{"compound": "FrK2CrO4", "space_group": "I-42m, no. 121", "method": "r2SCAN+U", "nearest-neighbour Cr–O distance [angstrom]": 1.71, "nearest-neighbour K–O distance [angstrom]": 2.63, "nearest-neighbour Fr–O distance [angstrom]": 3.23}
{"compound": "La4Se2Cl3", "space_group": "P-3m1", "method": "r2SCAN+rVV10", "layer thickness d (between outermost atomic centres) [angstrom]": 13.39, "lattice strain on going from bulk to free-standing monolayer [%]": -0.2, "interlayer d-spacing of the bulk [angstrom]": 16.02, "d_min (interlayer, atom to atom) [angstrom]": 3.65}